Computed values

Compound; Symmetry; Functional; Remark; Net magnetic moment [μB/formula unit]
MoMn4SiB2; I4/mcm, tetragonal; r2SCAN meta-GGA; -; 0.00
Au2Sn2O3; Pm, monoclinic; r2SCAN+rVV10; -; 0.00
Cu4SnTe4; P6_3mc, hexagonal; r2SCAN+rVV10; -; 0.00
LiInSnTe4; I-4, tetragonal; r2SCAN+rVV10; -; 0.00
Ce2CuIn8; P4/mmm; r2SCAN meta-GGA; -; 0.00
TiNiRhGa; F-43m; r2SCAN meta-GGA; -; 0.00
TiB3O6; Pnma, orthorhombic; r2SCAN meta-GGA; -; 0.00
Co2Pt; Pnma, orthorhombic; r2SCAN meta-GGA; -; 4.3
rocksalt-derived Mg2NbN3; C2/m, monoclinic; HSEsol; -; 0.00
Rb4MnPd3F12; Cmmm, orthorhombic; r2SCAN meta-GGA; another spin order may be lower; 5.18
Ni3Si2; Cmcm, orthorhombic; r2SCAN meta-GGA; -; 0.00
Cr2IrAl2B2; Cmmm; r2SCAN meta-GGA; the magnetic order is undecided; 0.81
KPbClF2; Cmcm; r2SCAN+rVV10; -; 0.00
Ra2YTaO6; Fm-3m; r2SCAN meta-GGA; -; 0.00
Lu2CuO4; I4/mmm, tetragonal; r2SCAN+U; -; 0.00
Sr2Ni(SeO3)3; P-1, triclinic; r2SCAN+U; -; 0.00
CoRh2Pd; I-4m2, tetragonal; rMS-RPBEl; another spin order may be lower; 2.95
HfZrCrN3; P3m1, trigonal; RPBE; another spin order may be lower; 2.18
VCo2; P-3m1, trigonal; RPBE; another spin order may be lower; 1.59
tetragonal Fe2As; P4/nmm; DFT (PBE); other calculations of this phase find no net moment; 3.31
NbIrSi; F-43m, cubic; r2SCAN+rVV10; -; 0.00
NiSiTe; R-3m, rhombohedral; r2SCAN meta-GGA; -; 0.00
TlRaLaCuO5; P2_1, monoclinic; r2SCAN meta-GGA; -; 0.00
LuRe2FeO8; P2/c, monoclinic; PBE+U; -; 0.00
YHf4TaGa4; Pm; r2SCAN meta-GGA; -; 1.42
Zr4PdP; P4/mcc, tetragonal; r2SCAN meta-GGA; -; 0.00
Ba6NiAg; P-31c, trigonal; r2SCAN meta-GGA; -; 0.04
V2Co3Sn2; R3m, rhombohedral; r2SCAN meta-GGA; the magnetic order is undecided; 3.00
SiH3F3·H2O; P2_1, monoclinic; r2SCAN+D3; -; 0.00
LiInO2; Fd-3m; r2SCAN+rVV10; -; 0.00
Rh3Bi2S2; I2_13, cubic; r2SCAN meta-GGA; -; 0.00
La4PI5; C2/c, monoclinic; r2SCAN+rVV10; -; 0.00